First-principles data

a dielectric-dependent hybrid + SOC gives SrHfxTi1−xO3 (x = 0.5)/SrxPb1−xTiO3 (x = 0.5) on a (001) SrHf0.5Ti0.5O3 substrate a hole barrier from the first layer into the second of -1.195 eV, a calculated first layer's gap of 4.728 eV and a calculated second layer's gap of 2.622 eV.
a dielectric-dependent hybrid + SOC gives Ba0.5Pb0.5Hf0.75Ti0.25O3/LaScO3 on a (001) LaScO3 substrate a hole barrier from the first layer into the second of 0.619 eV, a calculated first layer's gap of 3.701 eV and a calculated second layer's gap of 6.168 eV.
a dielectric-dependent hybrid + SOC predicts that β-Al0.5In0.25Ga1.25O3/β-(AlxGa1−x)2O3 (x = 0.25) on a (001) β-Al0.5Ga1.5O3 substrate (remark: this method failed a lab check: barrier for holes) has a hole barrier from the first layer into the second of 0.067 eV.
a dielectric-dependent hybrid + SOC predicts that AgNbO3/KTaxNb1−xO3 (x = 0.75) on a (001) KTaO3 substrate has a hole barrier from the first layer into the second of 0.812 eV, a calculated first layer's gap of 2.241 eV and a calculated second layer's gap of 3.451 eV.
HSE06 + SOC gives Si0.09375Ge0.90625/Zn0.375Cd0.25Mg0.375S on Ge(110) a hole barrier from the first layer into the second of 2.49 eV, a calculated first layer's gap of 0.749 eV and a calculated second layer's gap of 3.19 eV.
HSE06 + SOC predicts that GaAs/HgxZn1−xS (x = 0.3125) on a (110) GaAs substrate has a hole barrier from the first layer into the second of 1.110 eV, a calculated first layer's gap of 1.304 eV and a calculated second layer's gap of 1.910 eV.
a dielectric-dependent hybrid + SOC predicts that La0.5Y0.5Sc0.75Lu0.25O3/PbZrO3 on a (001) La0.5Y0.5Sc0.75Lu0.25O3 substrate has a hole barrier from the first layer into the second of -0.540 eV, a calculated first layer's gap of 6.160 eV and a calculated second layer's gap of 3.347 eV.
HSE06 + SOC predicts that Al0.125Ga0.875N/GaN on GaN(0001) (remark: this method failed a lab check: barrier for holes) has a hole barrier from the first layer into the second of -0.116 eV.